Calculated properties

YCuOSe (#166) by r²SCAN+rVV10 => conventional cell volume (hexagonal axes, 48 atoms) 794.4 Å³
Cu6PbWS8 (#216) by HSE06 => conventional cell volume (64 atoms) 1319 Å³, volume per atom 20.61 Å³
Li4RhAu6Ge6 (#229) by r2SCAN => conventional cell volume 569.5 Å³, number of formula units Z 2
PbWO5 (#8) by PBEsol => conventional cell volume 211.2 Å³, number of atoms in the cell 14